{"formula": "Sb3AsSe6 (10-2)", "sg": "P21/m, monoclinic", "case": "Se termination above Se and SbAsSe3, from the bulk band edges", "xc": "HSE06", "surface ionization energy [eV]": 5.03}